Crystal; Space group; Functional; Magnetic moment [μB per formula unit]
V2FeRuAs2; P2_1/m; r2SCAN; 1.67
reidite (zirconium silicate); -; HSE06; 0.00
MnIrO4; Cmmm; r2SCAN; 2.08
Ca2SbBr; R-3m; r2SCAN+rVV10; 0.00
Ta4C3N; Pm-3m; r2SCAN; 0.00
Y2Rh3AuCd2; P-4m2; r2SCAN+rVV10; 0.00
LaRhF7; P2_1/c; r2SCAN; 0.00
Hf2Pt9Cd; P4/mmm; r2SCAN; 0.00